{"formula": "monoclinic NiP₂", "sg": "C2/c", "case": "at 600 K", "xc": "r²SCAN", "a-axis κ_ph within one 100 nm crystallite [W/(m K)]": 8.1, "κ_L ∥ b (within one 100 nm grain) [W/(m K)]": 14, "grain-interior phonon thermal conductivity parallel to c at 100 nm grain size [W/(m K)]": 16}
{"formula": "PtF₄", "sg": "Fdd2", "case": "at 600 K", "xc": "r²SCAN", "a-axis κ_ph within one 100 nm crystallite [W/(m K)]": 1.6, "κ_L ∥ b (within one 100 nm grain) [W/(m K)]": 2.1, "grain-interior phonon thermal conductivity parallel to c at 100 nm grain size [W/(m K)]": 1.0}
{"formula": "CaY2Si2S8", "sg": "Cc", "case": "at 300 K", "xc": "r²SCAN", "a-axis κ_ph within one 100 nm crystallite [W/(m K)]": 0.51, "κ_L ∥ b (within one 100 nm grain) [W/(m K)]": 0.51, "grain-interior phonon thermal conductivity parallel to c at 100 nm grain size [W/(m K)]": 0.67}
{"formula": "Mg₆ZnMnO₈", "sg": "P4/mmm", "case": "at 600 K", "xc": "r²SCAN+U", "a-axis κ_ph within one 100 nm crystallite [W/(m K)]": 5.8, "κ_L ∥ b (within one 100 nm grain) [W/(m K)]": 5.8, "grain-interior phonon thermal conductivity parallel to c at 100 nm grain size [W/(m K)]": 5.4}
{"formula": "ZnNiCoF₆", "sg": "P-31c", "case": "at 300 K", "xc": "r²SCAN+U", "a-axis κ_ph within one 100 nm crystallite [W/(m K)]": 5.5, "κ_L ∥ b (within one 100 nm grain) [W/(m K)]": 5.5, "grain-interior phonon thermal conductivity parallel to c at 100 nm grain size [W/(m K)]": 5.1}
{"formula": "RhNbO₄", "sg": "P2/c", "case": "at 600 K", "xc": "r²SCAN", "a-axis κ_ph within one 100 nm crystallite [W/(m K)]": 4.2, "κ_L ∥ b (within one 100 nm grain) [W/(m K)]": 3.9, "grain-interior phonon thermal conductivity parallel to c at 100 nm grain size [W/(m K)]": 6.5}
{"formula": "Cd2GeAs4", "sg": "Pnma", "case": "at 300 K", "xc": "r²SCAN", "a-axis κ_ph within one 100 nm crystallite [W/(m K)]": 1.1, "κ_L ∥ b (within one 100 nm grain) [W/(m K)]": 2.0, "grain-interior phonon thermal conductivity parallel to c at 100 nm grain size [W/(m K)]": 1.4}
{"formula": "PrV₂O₆(IO₃)", "sg": "Pbcm", "case": "at 300 K", "xc": "r²SCAN", "a-axis κ_ph within one 100 nm crystallite [W/(m K)]": 1.3, "κ_L ∥ b (within one 100 nm grain) [W/(m K)]": 1.1, "grain-interior phonon thermal conductivity parallel to c at 100 nm grain size [W/(m K)]": 2.9}